Computed values

Task: estimate the HSE06 hybrid DFT result for a substitutional N impurity at the O site next to a substitutional Ag impurity at the Zn site in wurtzite zinc(II) oxide (P6$_3$mc) (remark: the host may rearrange around N_O(+3)).
Answer: binding energy E$_b$ for (Ag$_{Zn}$-N$_{O}$)[3+] from Ag$_{Zn}$[0] + N$_{O}$[3+] (energy released on pairing) 1.57 eV

Task: estimate the HSE06 hybrid DFT result for Ti on Zr's site next to interstitial F in monoclinic ZrO2 (P21/c) (remark: the host may rearrange around Ti_Zr–F_i(0); Ti_Zr–F_i can rearrange into a lower defect; the host may rearrange around F_i(0); F_i can rearrange into a lower defect).
Answer: binding energy E$_b$ for neutral pair from neutral constituents (energy released on pairing) 0.22 eV